Simulation summary

Compound & Symmetry & Case & Functional & Remark & Result \\
\hline
Ni2Cu3 & Immm & - & HSE06 & - & density of states within about 0.2 eV of the Fermi level 0.289 states/eV per atom; spin polarisation near the Fermi level -22.10 %; largest spin moment on one atom 0.905 μB \\
Tl3SbS3 & #160 & small electron polaron & r2SCAN+rVV10 & no self-trapped carrier was found & trapping energy 0.00 eV \\
Cu2SiO4 & #122 & +1.6% biaxial strain in the (001) plane & PBEsol & - & net moment 0.12 μB/atom \\
Ca2HfIr4Ge3 & #115 & - & r2SCAN & - & field gradient Vzz (Ca) 0.50 ×10²¹ V/m²; field gradient's asymmetry (Ca) 0.49; quadrupole coupling size (Ca) 0.489 MHz; highest NQR line (Ca) 0.102 MHz; field gradient's asymmetry (Hf) 0.00 \\
Nb2PS10 & #18 & - & r2SCAN+rVV10 and r2SCAN & - & elastic constant (C44) 5.9 GPa; elastic constant (C55) 12.8 GPa; elastic constant (C66) 11.7 GPa \\
marcasite-type FeSe2 & - & Se-site As & r2SCAN with HSE06 band edges & further charges may be stable & zero phonon line (electron capture at charge 0) 0.95 eV; relaxation energy (electron capture at charge 0) 0.23 eV; mean phonon energy (electron capture at charge 0) 29 meV; lower bound on the Huang Rhys factor (electron capture at charge 0) 8.1; classical barrier to nonradiative capture (electron capture at charge 0) 0.55 eV; emission peak if radiative (electron capture at charge 0) 0.72 eV \\
PbSb2O6-type CaSb2O6 & #162 & Sb-site Si, in the growth that favours it most & r2SCAN with HSE06 band edges & further charges may be stable & formation energy with Fermi level at valence band top (charge 0) 2.53 eV; formation energy with Fermi level at valence band top (charge -1) 4.58 eV \\
Rb2LiCuCl4 & #70 & - & r2SCAN+SOC & - & valence spin splitting 0.00 meV; valence spin splitting coefficient α 0.00 eV Å; conduction spin splitting 0.00 meV; conduction spin splitting coefficient α 0.00 eV Å \\
Sm4IrTl & #216 & - & linear response in r2SCAN & - & electron-phonon coupling λ 0.55 \\
1T'-WTe2 & #11 & - & r2SCAN+rVV10 & - & states at the Fermi level 0.13 per eV per atom \\
Hf2TiPd4P4 & #6 & - & r2SCAN & - & shear modulus 68.9 GPa; Young's modulus 180 GPa; Poisson ratio 0.31; density 8.95 g/cm³; hydrostatic bulk modulus 153 GPa; universal anisotropy index 0.26 \\
Ga4C3 & #166 & - & r2SCAN & - & calculated band gap 0.52 eV \\
KLiNpCl6 & P-31c & - & r2SCAN+rVV10 & - & site moments (Np) 2.86 μB \\
Tl2SrNpBr8 & P2/m & - & r2SCAN+rVV10 & - & net moment 0.25 μB/atom \\
RbFeSbF6 & #1 & - & r2SCAN+U & - & nearest neighbours (Fe–F) 1.91 Å; nearest neighbours (Sb–F) 2.01 Å; nearest neighbours (Rb–F) 2.78 Å \\
Bi3GaS6 & Cmc21 & - & r2SCAN+rVV10 & - & energy above hull 34 meV/atom; cohesive energy 3.42 eV/atom; density 6.05 g/cm³; formation energy with spin-orbit coupling -0.406 eV/atom \\